Q: What does r2SCAN give for CuAlTe2 (copper aluminum telluride) in I-42d?
A: The λ (r2SCAN, 0.05 holes/atom) is 0.149, the Allen–Dynes log-average phonon frequency (0.05 holes/atom, r2SCAN) is 10.9 meV, the T_c (anisotropic, r2SCAN, 0.05 holes/atom) is 0.0 K and the r2SCAN superconducting transition temperature at a doping of 0.05 holes per atom is 0.0 K.